{"compound": "CrB-type LaGa", "method": "r2SCAN", "net magnetization [T]": 0.018, "DOS spin polarization at EF [%]": 42}
{"compound": "Nb2Co3Ge", "space_group": "#194", "method": "r2SCAN", "net magnetization [T]": 0.91, "DOS spin polarization at EF [%]": -17}